With Eliashberg theory (on r²SCAN's linear response, with PBEsol's spin-orbit correction), we obtain for Ta₃NbC₄ (No. 65) a Sommerfeld coefficient γ (r2SCAN, SOC-corrected where applicable) of 11.12 mJ/(mol K²), an anisotropic Eliashberg Tc (r2SCAN, with any spin-orbit correction) of 11.9 K, a dimensionless e-ph coupling constant of 0.93, a Tc from the isotropic Eliashberg equations using r2SCAN with any SOC correction applied of 11.9 K, a spread of the SC gap Δ(k) over the FS (r2SCAN, incl. any SOC correction) of 25 % and a clean-limit London penetration depth (r2SCAN, with any spin-orbit correction) of 37 nm.

Calculations on ZrNbCN (P4/mmm) (spin-orbit: if heavy) with r²SCAN with the coupling to phonons yield a Sommerfeld coefficient γ (r2SCAN, SOC-corrected where applicable) of 6.81 mJ/(mol K²).

With r²SCAN with the coupling to phonons, we obtain for V₃BN (No. 63) (spin-orbit: if heavy) a Sommerfeld coefficient γ (r2SCAN, SOC-corrected where applicable) of 8.16 mJ/(mol K²).

With Eliashberg theory (on r²SCAN's linear response, with PBEsol's spin-orbit correction), we obtain for Ba₂Tl (No. 139) a Sommerfeld coefficient γ (r2SCAN, SOC-corrected where applicable) of 6.90 mJ/(mol K²), an anisotropic Eliashberg Tc (r2SCAN, with any spin-orbit correction) of 0.2 K, a r2SCAN electron-phonon coupling constant λ including any spin-orbit correction of 0.42, a Tc from the isotropic Eliashberg equations using r2SCAN with any SOC correction applied of 0.1 K, a clean-limit London penetration depth (r2SCAN, with any spin-orbit correction) of 82 nm and a clean-limit coherence length (r2SCAN, with any SOC correction) of 3597 nm.